Crystal  Symmetry  Functional  Total magnetic moment per atom [μB per atom]
Sc4HfNbCo6  I4/mmm  hybrid DFT (HSE06)  0.28